First-principles data

Task: estimate the r2SCAN meta-GGA result for LiAgTlAlS4 (I-4).
Answer: conduction-band effective mass 0.35 m0

Q: What does MACE-MPA-0 (machine-learned potential) give for V₃GeN₂ (#194)?
A: The Hill shear modulus is 52.43 GPa, the Young's modulus (Voigt–Reuss–Hill average) is 139.2 GPa, the elastic constant C11 is 190.2 GPa, the elastic constant C12 is 61.22 GPa, the elastic constant C13 is 150.4 GPa and the elastic constant C33 is 255.3 GPa.

Q: What does r2SCAN meta-GGA give for the Hf-Co-In compound Hf₅Co₂In₄ (#55)?
A: The total DOS at the Fermi energy calculated with SOC is 0.22 per eV per atom.

Task: estimate the r2SCAN+rVV10 result for Y8InSe4 (I4/m).
Answer: ρλ along the worst axis 41.3 ×10⁻¹⁶ Ω m²